Computed values

| Formula | Symmetry | Case | Method | Four-phonon scattering rate normalized to the total rate for heat-carrying phonons at room temperature (BTE at the HSE06 level) [%] | κ-weighted median phonon MFP (HSE06, BTE, 300 K) [nm] |
|---|---|---|---|---|---|
| La4AuTe3 | Pm-3m | temperature: 300 | HSE06 | 26.7 | 22.4 |